{"compound": "AgP2HS6", "space_group": "C2/c", "method": "r2SCAN", "centre of gravity of the occupied S 3p states with respect to the top of the valence band [eV]": -2.87}
{"compound": "CuS4Tl2V", "space_group": "Fddd, No. 70", "method": "r2SCAN+rVV10", "centre of gravity of the occupied V 3d states with respect to the top of the valence band [eV]": -2.66, "3p orbital population per S atom (occupied states)": 4.6, "centre of gravity of the occupied S 3p states with respect to the top of the valence band [eV]": -2.65}
{"compound": "BrCuGa2Se3", "space_group": "Cm, No. 8", "method": "r2SCAN+rVV10", "centre of gravity of the occupied Se 4p states with respect to the top of the valence band [eV]": -3.76, "4p orbital population per Br atom (occupied states)": 5.3, "centre of gravity of the occupied Br 4p states with respect to the top of the valence band [eV]": -3.92}
{"compound": "Cl8In2Mn3", "space_group": "C2/m, No. 12", "method": "r2SCAN+U+rVV10", "centre of gravity of the occupied Cl 3p states with respect to the top of the valence band [eV]": -3.00}
{"compound": "As2ClSe2", "space_group": "P-1, No. 2", "method": "r2SCAN+rVV10", "centre of gravity of the occupied Cl 3p states with respect to the top of the valence band [eV]": -3.13}
{"compound": "Bi4CdS7", "space_group": "Cm", "method": "r2SCAN+rVV10", "centre of gravity of the occupied S 3p states with respect to the top of the valence band [eV]": -2.34}
{"compound": "Mg2Na3PaTe6", "space_group": "C2/m, No. 12", "method": "r2SCAN+rVV10", "centre of gravity of the occupied Te 5p states with respect to the top of the valence band [eV]": -1.54}
{"compound": "CsKSe4W", "space_group": "P2_1/m, No. 11", "method": "r2SCAN+rVV10", "centre of gravity of the occupied Se 4p states with respect to the top of the valence band [eV]": -1.92}
{"compound": "MnNa3Np2Se6", "space_group": "C2/m, No. 12", "method": "r2SCAN+rVV10", "centre of gravity of the occupied Se 4p states with respect to the top of the valence band [eV]": -2.66}
{"compound": "Rb2Sb4S7", "space_group": "P21/c", "method": "r2SCAN+rVV10", "centre of gravity of the occupied S 3p states with respect to the top of the valence band [eV]": -2.20}
{"compound": "Cl12Cs4Ge3Sn", "space_group": "Im-3m, No. 229", "method": "r2SCAN+rVV10", "centre of gravity of the occupied Ge 4s states with respect to the top of the valence band [eV]": -7.48, "4p orbital population per Ge atom (occupied states)": 1.6, "3p orbital population per Cl atom (occupied states)": 5.5, "centre of gravity of the occupied Cl 3p states with respect to the top of the valence band [eV]": -4.25}
{"compound": "RbLiTl2Se2", "space_group": "Pmc21", "method": "r2SCAN+rVV10", "centre of gravity of the occupied Se 4p states with respect to the top of the valence band [eV]": -1.29}
{"compound": "CsLa2LiTe4", "space_group": "Cmcm, No. 63", "method": "r2SCAN+rVV10", "centre of gravity of the occupied Te 5s states with respect to the top of the valence band [eV]": -9.75, "5p orbital population per Te atom (occupied states)": 4.8, "centre of gravity of the occupied Te 5p states with respect to the top of the valence band [eV]": -1.28}
{"compound": "Ag2Br4Ge", "space_group": "Fdd2, No. 43", "method": "r2SCAN+rVV10", "centre of gravity of the occupied Br 4p states with respect to the top of the valence band [eV]": -2.74}
{"compound": "AcK3Sb2Se6", "space_group": "C2/m, No. 12", "method": "r2SCAN+rVV10", "centre of gravity of the occupied Sb 5s states with respect to the top of the valence band [eV]": -7.67, "5p orbital population per Sb atom (occupied states)": 2.3, "4p orbital population per Se atom (occupied states)": 4.8, "centre of gravity of the occupied Se 4p states with respect to the top of the valence band [eV]": -1.76}
{"compound": "CeCsSSe", "space_group": "P-6m2, No. 187", "method": "r2SCAN+rVV10", "centre of gravity of the occupied Se 4p states with respect to the top of the valence band [eV]": -2.57, "3p orbital population per S atom (occupied states)": 4.9, "centre of gravity of the occupied S 3p states with respect to the top of the valence band [eV]": -3.00}